[r2SCAN] La₅PdGa₂ (Pbam): mean atomic volume = 29.9 Å³/atom
[r2SCAN] La4Co2Ag (Cmcm): heat of formation = -0.05 eV/atom
[r2SCAN] Nb₂As (Pnma): energy width ΔE of the hyperbolic window = 0.00 eV, mean imaginary dielectric constant ε₂ due to interband transitions at wavelengths of 800 to 2500 nm = 52
[r²SCAN+rVV10] Au3SnBi2 (Cmcm) (remark: metallic, and in good metals electrons carry most of the heat): bulk-to-shear modulus ratio = 4.48, longitudinal speed of sound = 3.04 km s⁻¹, S-wave velocity VS = 1.26 km s⁻¹, average elastic wave velocity vm = 1.43 km s⁻¹, TD = 147 K, κ_min = 0.37 W m-1 K-1
[r2SCAN] CrRh₃As₄ (Pm): electric field gradient Vzz at Cr = -2.08 ×10²¹ V/m², asymmetry parameter of the electric field gradient at Cr = 0.64, Cr quadrupolar coupling constant CQ (absolute value) = 7.55 MHz, maximum chromium nuclear quadrupole resonance (NQR) frequency = 4.03 MHz
[r2SCAN] SrGa2P2 (R-3m): energy separation between the two highest valence bands = 1.55 eV
[r2SCAN] Ba₂Ga₂Al (C2/m): shear modulus μ = 18.7 GPa, modulus of elasticity in tension = 46.5 GPa, Poisson ratio (ν) = 0.25, calculated density = 4.92 g/cm3, bulk modulus = 30.1 GPa, universal anisotropy factor AU = 1.4
[r2SCAN] Cu₂Au (Cmcm): shear modulus μ = 41.0 GPa, modulus of elasticity in tension = 113 GPa, Poisson ratio (ν) = 0.38, calculated density = 13.2 g/cm3, bulk modulus = 159 GPa, universal anisotropy factor AU = 1.4